Simulation summary

CsGdP4O12 (P21/c) by r2SCAN => heat of formation -2.66 eV atom⁻¹
In2Al4P3Sb3 (P3m1) by HSE06 (remark: doubtful: it includes the strain energy of another functional's geometry) => heat of formation -0.35 eV atom⁻¹
Al11IrMg17 (Cm, No. 8) by r2SCAN => heat of formation -0.09 eV atom⁻¹
In2Ag3Ca (P6/mmm, No. 191) by r2SCAN => heat of formation -0.23 eV atom⁻¹
AlSc2CuO5 (P3m1, No. 156) by MACE-MPA-0 (machine-learned potential) (remark: doubtful: it includes the strain energy of another functional's geometry) => heat of formation -2.65 eV atom⁻¹
Ru8Nd7O24 (Pm, No. 6) by r2SCAN => heat of formation -2.23 eV atom⁻¹
Pu2ScNa3S6 (C2/m, No. 12) by r2SCAN => heat of formation -1.95 eV atom⁻¹
BiTaSe4 (C2/m) by r2SCAN+D3(BJ) => heat of formation -0.60 eV atom⁻¹
InBa (Cmcm, No. 63) by r2SCAN => heat of formation -0.58 eV atom⁻¹
Hg4Se3Te (Cm) by PET-MAD-S 1.6 (machine-learned potential) => heat of formation -0.24 eV atom⁻¹
Ca3SeC3 (Cmmm) by PBEsol => heat of formation -0.56 eV atom⁻¹
YTa2Si2C (P4/mmm) by rSCAN => heat of formation -0.62 eV atom⁻¹
BaTi2O5 (BT2) (C2/m, No. 12) by r2SCAN => heat of formation -3.43 eV atom⁻¹
B-type promethia by r2SCAN => heat of formation -3.69 eV atom⁻¹
RhMo2Nb3 (Cmmm, No. 65) by r2SCAN => heat of formation -0.24 eV atom⁻¹
Ca2SF2 (P-3m1) by r2SCAN => heat of formation -3.50 eV atom⁻¹
Mo8RuMg23O48 (R3, No. 146) by HSE06 => heat of formation -2.39 eV atom⁻¹
Rb4SnO4 (P-1) by r2SCAN => heat of formation -1.62 eV atom⁻¹
VTa3Sb12O32 (P1, No. 1) by r2SCAN => heat of formation -1.90 eV atom⁻¹
Al2In3Zr3 (P-62m, No. 189) by optB88-vdW (remark: doubtful: it includes the strain energy of another functional's geometry) => heat of formation -0.30 eV atom⁻¹
In4Sb3PS4 (Cm) by BEEF-vdW (remark: doubtful: it includes the strain energy of another functional's geometry) => heat of formation -0.31 eV atom⁻¹
GaIn4P5 (I-4, No. 82) by r2SCAN => heat of formation -0.40 eV atom⁻¹
Sn2CdBeP4 (I-4, No. 82) by r2SCAN => heat of formation -0.21 eV atom⁻¹
AsSb3Se4Te2 (Pm, No. 6) by rVV10 => heat of formation -0.14 eV atom⁻¹
CoTi2 (I4/mcm, No. 140) by RPA@r2SCAN => heat of formation -0.18 eV atom⁻¹
Pd2Sr3Ge3 (Cmcm, No. 63) by r2SCAN => heat of formation -0.68 eV atom⁻¹
Gd2GeB2O8 (P21/c, No. 14) by r2SCAN => heat of formation -2.87 eV atom⁻¹
SrSnF6 (P312) by r2SCAN => heat of formation -3.31 eV atom⁻¹
Y3ScGeBiS2 (Pm, No. 6) by optB88-vdW => heat of formation -1.60 eV atom⁻¹
AgFeBa2 (R3m, No. 160) by MACE-MPA-0 (machine-learned potential) => heat of formation 0.23 eV atom⁻¹
AgCrBr4 (P2/m) by r2SCAN+U+rVV10 => heat of formation -0.76 eV atom⁻¹
Nb2N3 (Ia-3, No. 206) by r2SCAN => heat of formation -1.06 eV atom⁻¹